Computed values

CaLa$_5$Ga$_3$ [P6$_3$/mcm, hexagonal]
functional: DFT (r2SCAN)
volume-normalized absorption cross section of a small nanosphere in water (400–700 nm): 16 μm²/μm³
volume-normalized absorption cross section of a small nanosphere in water (700–1350 nm): 4.3 μm²/μm³

Fr$_2$CrBr$_4$ [I4/mmm, tetragonal]
functional: r2SCAN+U+rVV10
volume-normalized absorption cross section of a small nanosphere in water (400–700 nm): 0.69 μm²/μm³
volume-normalized absorption cross section of a small nanosphere in water (700–1350 nm): 6.1 μm²/μm³